SevenNet-0+D3(BJ) (machine-learned potential) run on CsCd4P2As [P4/mmm, tetragonal] finished: B0 = 29 GPa
r²SCAN run on calcium metavanadate [C2/m, monoclinic], XPS O 1s signal, reference: IrO2, in space group 136 finished: binding energy relative to the valence band maximum = 527.82 eV, shift in binding energy = -2.18 eV, initial-state component of the XPS chemical shift = -3.47 eV, screening correction to the initial-state core-level shift = 1.29 eV
r²SCAN run on Nb6O [C2/m, monoclinic] finished: interband imaginary permittivity ε″ at 0.5 eV = 71, interband imaginary permittivity ε″ at 0.75 eV = 58, interband imaginary permittivity ε″ at 1 eV = 51, interband imaginary permittivity ε″ at 1.25 eV = 45, interband imaginary permittivity ε″ at 1.5 eV = 38, interband imaginary permittivity ε″ at 2 eV = 27
r2SCAN with the coupling to phonons run on Ca3PdSi3 [Cmcm, orthorhombic] finished: linear specific heat coefficient γel (r2SCAN, incl. any SOC correction) = 6.98 mJ/(mol K²)
r²SCAN run on AgMn(SeO4)2 [C2/m, monoclinic] finished: net spin moment = 0.00 Bohr magnetons per atom
GW (G0W0@r2SCAN) run on pyrophanite (manganese(II) titanate) [R-3, rhombohedral] finished: computed E_gap = 3.33 eV
r²SCAN run on Ba8AgAu5 [I-4, tetragonal] finished: modulus of rigidity (G) = 6.1 GPa, E-modulus = 16.7 GPa, Poisson ratio = 0.38, density = 6.99 g/cc, bulk modulus −V(∂P/∂V) = 23.4 GPa, A^U = 4.0
r2SCAN+rVV10 run on ordered SnSe0.5S0.5 [Pmc21, orthorhombic] finished: average QTAIM atomic volume of Sn = 23.5 Å^3, average QTAIM atomic volume of Se = 29.4 Å^3, average QTAIM atomic volume of S = 27.3 Å^3
r2SCAN+U shifted to the HSE06 gap run on Cs2NaMo3F12 [R-3m, rhombohedral] finished: n(E ⊥ c) at 589 nm = 1.54, index of refraction along c at a wavelength of 589 nm = 1.57
r²SCAN run on type K europium pyrosilicate, 151Eu nuclear gamma resonance (NGR) spectrum finished: average isomer shift relative to EuF3 = 0.8 mm/s
r²SCAN run on YTiRu2 [P4/mmm] finished: nearest-neighbour Ti–Ru distance = 2.68 Å, nearest-neighbour Y–Ru distance = 2.93 Å
r2SCAN+U run on Ca2FeAl2Si4BO16 [P-1, triclinic] finished: electron density-of-states effective mass = 19 m₀, electron effective density of states (Nc) at 300 K = 2.1e+21 cm⁻³, separation between the lowest conduction band and the next one of the same spin = 0.00 eV, absolute energy difference between the majority- and minority-spin conduction band edges = 3.11 eV, hole DOS effective mass = 15 m₀, valence-band effective DOS at 300 K = 1.4e+21 cm⁻³
r²SCAN run on MgAu2Sb [P4/mmm, tetragonal] finished: real part of the dielectric constant at a wavelength of 633 nm = 5.7, optical dielectric constant (imaginary part, 633 nm) = 26
r2SCAN with HSE06's shift run on amorphous SiC0.641N0.923 (3.017 g/cm3) (remark: a learned potential made the glass; this method failed a lab check: refractive index) finished: index of refraction at 633 nm = 2.348
r2SCAN+rVV10 with HSE06 band edges run on R-3m Cs2O(0001) on Fm-3m Rb2PbCl6(111) finished: valence band offset of Cs2O with respect to Rb2PbCl6 = 1.40 eV, conduction band offset of Cs2O with respect to Rb2PbCl6 = 1.39 eV
r2SCAN+rVV10 with HSE06 band edges run on Au(001) on Nb2O5(110) (B-type pentoxide structure) finished: n-SBH = 1.85 eV
r2SCAN+rVV10 shifted to the HSE06 gap run on Rb2HgSnBr6 [R-3, rhombohedral] finished: refractive index extrapolated to infinite wavelength = 2.34, electronic part of the relative permittivity (εel) = 5.48, index of refraction at 589 nm = 1.56, optical anisotropy Δn in the long-wavelength limit = 0.065, double refraction for 589 nm light = 0.107, lowest photon energy with direct absorption coefficient α_dir ≥ 1 μm⁻¹ = 1.84 eV
HSE06 with spin–orbit coupling run on CaBiO3 [R3, rhombohedral] finished: Sa (undoped, 900 K) = -517 uV/K, Seebeck tensor component Scc at 900 K without doping = -174 uV/K
GGA-PBEsol run on PbGeTeO6 [P-6c2, hexagonal], same cell size and shape as BaGeTeO6 finished: mh* (harmonic average over directions) = 0.740 m₀
r2SCAN+rVV10 run on C16H12ClFO2S [P-1, triclinic] finished: formation energy relative to the convex hull = 248 meV per atom, atomisation energy per atom = 5.08 eV atom⁻¹, density = 1.65 g/cc
HSE run on MgSc2Au4Al [R-3m], neutral Mg vacancy, 32-atom cell, from the pure elements (remark: doubtful: it includes the strain energy of another functional's geometry) finished: energy of formation = 1.90 eV
r²SCAN run on CrAl3 [Pm-3m, cubic] finished: Cr 3d PDOS at EF (states/eV/Cr atom) = 0.49, Al 3p PDOS at EF (states/eV/Al atom) = 0.16
r²SCAN run on Y6PSe5 [C2/m, monoclinic] finished: volume per atom = 23.9 A^3/atom
HSE run on Ba3Ag2PuO9 [P-3m1] finished: computed E_gap = 0.17 eV